DFT results

B4O5F2 (space group C2/m, #12) was studied in r2SCAN+rVV10, where its volume equals 11.1 Å³ per atom. Within GGA-PBEsol, Pd4Co4Si3Ge (space group Pm) is found to have a volume of 12.3 Å³ per atom. Ga6ZnAg8 (space group R-3, #148) was studied in r²SCAN, where its real part of the dielectric constant at a wavelength of 633 nm equals -18 and its ε_2 at 633 nm equals 23. A (210) slab of Rh2TeO6 (space group P4_2/mnm, #136) was studied in r2SCAN+U, where its surface energy γ equals 1.35 J/m². A H interstitial (H_i) in Ba2GeP2 (space group P2_1/c, #14) was studied in HSE (remark: further charges may be stable), where its (+1/-1) transition level above the valence band equals 0.69 eV and its (+1/-1) transition level below the conduction band equals 0.25 eV. Within r2SCAN+U, NpNa3Br6 (space group P2_1/c, #14) is found to have a net magnetic moment μ of 0.40 μB per atom. Within r²SCAN, Ti3Sn7O20 (space group Cmmm) is found to have a B/G of 2.08, a v_l of 7.57 km/s, a transverse elastic wave velocity v_t of 4.10 km/s, a Debye sound velocity v_D of 4.57 km/s, a θ_D of 601 K and a theoretical minimum κ_L of 1.7 W/mK. Within r2SCAN+rVV10, glassy Si0.91Ba0.09O1.91 (remark: a learned potential made the glass; this method failed its lab check; its conductivities tend to be low) is found to have a thermal conductivity (Allen-Feldman, 600 K) of 1.01 W/mK. rhombohedral BiAlO3 (space group R3c) was studied in PBEsol, with HSE06's band energies, where its acoustic-phonon resistivity share ρ_ac/ρ for electrons (nearest 5%) equals 20 %, its momentum relaxation time τ_m of electrons equals 18 fs, its best-axis electron mobility from a full-matrix-element calculation equals 67 cm2/V·s, its thermopower magnitude at an electron density of 10¹⁸ cm⁻³ from the same model equals 440 μV K⁻¹, its DOS effective mass m*_d of electrons with HSE06 band energies equals 1.09 m_e and its μ_e ⊥ c (tetragonal, trigonal or hexagonal) equals 67 cm2/V·s. Within HSE, AlRhFeTi (space group F-43m, #216) is found to have a calculated E_g^dir of 1.29 eV and a calculated band gap with SOC of 1.28 eV. chalcopyrite ZnSiAs2 (space group I-42d, #122) was studied in r²SCAN, where its bulk modulus B equals 77 GPa. HfLi2N2 (space group P-3m1, #164) was studied in r²SCAN, where its mean Li Bader volume equals 2.9 Å³, its mean Hf Bader volume equals 10.5 Å³ and its mean N Bader volume equals 16.5 Å³. A neutral C vacancy defect (Vac_C) (site 1 of 3) in Ti3CrC3N (space group Cm, #8) (32 atoms per supercell, pure elements as reference) was studied in r²SCAN (remark: doubtful: it includes the strain energy of another functional's geometry), where its defect formation energy equals 1.47 eV. GaIr4Sr2Si3 (space group P-4m2, #115) was studied in r²SCAN, where its average Bader charge of Sr equals 1.39 e, its average Bader charge of Ir equals -1.50 e, its average Bader charge of Ga equals 0.58 e and its average Bader charge of Si equals 0.88 e. Mo0.5W0.5S2/PtSeTe bilayer was studied in HSE06 with r2SCAN's spin-orbit shift, where its calculated bandgap of PtSeTe equals 1.13 eV and its calculated bandgap of Mo0.5W0.5S2 equals 2.05 eV. Pt2Ge (space group I4/mmm, #139) was studied in HSE, where its calculated VBM–CBM gap equals 0.00 eV.